We ran GFN1-xTB (tight binding) on Al5P4Sb in Imm2 and found that its isotropic shear modulus μ (Hill approximation) is 34.07 GPa, its E_VRH is 88.17 GPa, its Hill-averaged Poisson ratio is 0.294, its H_V (empirical estimate) is 5.145 GPa, its isotropic aggregate V_P is 6.367 km/s and its aggregate shear-wave velocity V_S is 3.440 km/s.

We ran r2SCAN shifted to the HSE06 gap+SOC on Bi3OBr7 in P3m1 and found that its calculated absorption edge offset above E_g is 0.31 eV, its direct absorption onset at α = 10 μm⁻¹ is 2.66 eV, its direct absorption coefficient at 589 nm is 0.00 per μm and its maximum theoretical PV efficiency for a 0.5-micrometer-thick absorber (direct absorption only) is 11.0 %.

When YHfNi10 in Pmmm is calculated with r²SCAN, the saturation magnetization is 0.26 T and the spin polarization of the density of states at the Fermi level is -47 %.

When electrons in Pb2(HF2)(PF6)F2 in P-1 is calculated with HSE06+SOC, the S (600 K, doping 1e+18 cm⁻³) is -783 μV/K, the S (600 K, doping 1e+19 cm⁻³) is -585 μV/K, the S (600 K, doping 1e+20 cm⁻³) is -386 μV/K and the S (600 K, doping 1e+21 cm⁻³) is -187 μV/K.

When Bi3Sb2Te2 in C2/m is calculated with r2SCAN+rVV10, the bare conduction-electron plasma energy E_p is 2.83 eV, the minimum Drude plasma frequency over polarization directions is 1.73 eV, the lowest plasmon energy is 16.04 eV, the percentage of solar radiation absorbed by an opaque slab is 44 %, the visible transmittance T_vis at a film thickness of 10 nm is 14 % and the energy width ΔE of the hyperbolic window is 0.01 eV.

When BaSrY2O5 in P-1 ((001)-plane biaxial strain: +0.75%) is calculated with HSE, the calculated band gap is 4.62 eV.

We ran r²SCAN on La3Au7Si4 in C2/m and found that its ω_p is 3.00 eV, its square root of the mean-square Fermi velocity is 4.30 ×10⁵ m/s, its bulk resistivity × electron mean free path is 25.9 ×10⁻¹⁶ Ω m², its lowest free-carrier plasma energy is 2.56 eV, its ω_p,max is 3.66 eV and its resistivity scaling figure of merit ρλ for the best axis is 18.2 ×10⁻¹⁶ Ω m².

When Mn2Sn3O8 in P63mc is calculated with r2SCAN+U, the largest site-resolved magnetic moment is 4.21 Bohr magnetons, the saturation magnetization is 0.00 T and the FM stabilisation energy against the most favourable competing order is -9 meV per magnetic atom.

When the neutral sulfur vacancy (V_S) (site 1 of 4) in a sheet of Hf3PtS8 (cell size N_atoms = 36) is calculated with r²SCAN, the calculated HOMO-LUMO gap is 0.564 eV.

When Ga2SSe2 in Imm2 is calculated with DSH, the calculated maximum gap around the Fermi energy is 2.878 eV and the calculated HOMO-LUMO gap is 2.878 eV.

When Cu2CoCl4 in I-42m is calculated with r2SCAN+U shifted to the HSE06 gap, the ordinary refractive index at 589 nm is 1.99 and the n_c(589 nm) is 2.07.

When Hf3Ga5 in Pmmm is calculated with HSE, the θ_D from the mean sound velocity is 328.0 K.